Computed values

compound & symmetry & functional & E_f [eV per atom] \\
\hline
CaPu2Te4 & I-42d & r²SCAN+rVV10 & -1.5 \\
trigonal ordered K0.5Li0.5TaW8Se3S15 & P-3m1, #164 & r²SCAN+rVV10 & -0.9 \\